DFT results

When (O2)SnF5 [C2] is calculated with r2SCAN+rVV10, the calculated non-polar reference's band gap is 0.89 eV. When ZnInF4 [P1] is calculated with r2SCAN meta-GGA, the calculated non-polar reference's band gap is 3.09 eV.